Calculated properties

1. C₇H₁₂O₁₀SZn (Cc): r2SCAN+rVV10 calculated bandgap 3.50 eV